First-principles data

When Li3SnB5O10 (space group P-1) is calculated with r²SCAN, the electron polaron level below the CBM is 2.93 eV and the E_ST (electron) is 1.18 eV.